Calculated properties

[r2SCAN's bands fitted to HSE06's (with spin-orbit coupling)] PdSe3Si (C2/m): bandgap of the input band structure (HSE06 with SOC) = 1.82 eV
[r2SCAN's bands fitted to HSE06's (with spin-orbit coupling)] CsGa5Te8 (I-4m2), temperature: 600, bands: hse06, carriers: holes, doping: 19: bandgap of the input band structure (HSE06 with SOC) = 1.23 eV
[r2SCAN's bands fitted to HSE06's (with spin-orbit coupling)] AgBa2P (Fm-3m), temperature: 600, bands: hse06, carriers: holes, doping: 19: bandgap of the input band structure (HSE06 with SOC) = 0.60 eV